Calculated properties

Within r²SCAN, ScRhPdGa [I-4m2, tetragonal] is found to have a unit-cell volume of 122.5 Å³ and a number of formula units Z of 2.

W2Ga [I4/mcm, tetragonal] was studied in PET-OMat-S (machine-learned potential), where its unit-cell volume (Z = 4) equals 187.3 Å³.

Within r²SCAN, VNbCP [R3m, rhombohedral] is found to have a unit-cell volume (hexagonal axes) of 152.2 Å³ and a number of atoms in the cell of 12.

Within r²SCAN, CrNi2Ga2 [Cmcm, orthorhombic] is found to have a unit-cell volume of 246.0 Å³ and a number of formula units Z of 4.

Within LDA, MgInGe [F-43m, cubic] is found to have a unit-cell volume (12 atoms) of 278.5 Å³ and a volume per atom of 23.21 Å³.

Within BLYP, Cd3Cu2ZnO6 [C2, monoclinic] (remark: doubtful) is found to have a unit-cell volume of 431.5 Å³ and a number of atoms in the cell of 24.

Within r2SCAN+rVV10, LaScPtFeZn4 [Amm2, orthorhombic] is found to have a unit-cell volume (16 atoms) of 287.3 Å³.

Within PBEsol, BaTa7O9 [P4/mmm, tetragonal] is found to have a unit-cell volume (17 atoms) of 215.0 Å³.

Y4CoAl [C2/c] was studied in r²SCAN, where its unit-cell volume equals 634.1 Å³ and its number of formula units Z equals 4.

CaYRh2 [Cmmm, orthorhombic] was studied in PBEsol, where its unit-cell volume (Z = 2) equals 154.2 Å³ and its volume per atom equals 19.28 Å³.

Within r²SCAN, Y3NiIn3Ge2 [P-62m, hexagonal] is found to have a unit-cell volume of 194.5 Å³ and a number of formula units Z of 1.

Within PET-OMat-S (machine-learned potential), Cu3Au-type Pt3Sn is found to have a unit-cell volume (4 atoms) of 66.89 Å³.

Within r2SCAN+rVV10, Tl5Se2I [I4/mcm, tetragonal] is found to have a unit-cell volume of 1017 Å³, a number of formula units Z of 4 and a volume per atom of 31.77 Å³.

SnGe [P63mc, hexagonal] was studied in AM05, where its unit-cell volume equals 115.5 Å³ and its number of formula units Z equals 2.

Within revTPSS, InAl3As3P [Amm2, orthorhombic] is found to have a unit-cell volume of 377.4 Å³ and a number of formula units Z of 2.

Within r²SCAN, ZrAs2 [P4/nmm] is found to have a unit-cell volume (6 atoms) of 115.6 Å³.

Within r²SCAN, MnS (manganese sulfide) [P63/mmc, hexagonal] is found to have a unit-cell volume of 69.64 Å³ and a number of atoms in the cell of 4.

Within r²SCAN, LaNb2O6 [C2/m, monoclinic] is found to have a unit-cell volume (18 atoms) of 256.3 Å³.

SnReS4 [P-6m2, hexagonal] was studied in rev-vdW-DF2, where its unit-cell volume equals 120.7 Å³ and its number of atoms in the cell equals 6.

CsH2PO4 (cesium dihydrogen phosphate) [Fdd2, orthorhombic] was studied in r²SCAN, where its unit-cell volume (64 atoms) equals 940.8 Å³.

Within r²SCAN, Mg2CdWO6 [R3] is found to have a unit-cell volume (hexagonal axes, Z = 3) of 340.5 Å³.

TaCoNiAl5 [Pmm2, orthorhombic] was studied in MACE-MPA-0 (machine-learned potential), where its unit-cell volume (Z = 1) equals 111.5 Å³.

Within r²SCAN, YAl3O6 [C2/c, monoclinic] is found to have a unit-cell volume of 426.4 Å³ and a number of atoms in the cell of 40.

Fe3Pd [Pm-3n, cubic] was studied in r²SCAN, where its unit-cell volume equals 104.5 Å³ and its number of atoms in the cell equals 8.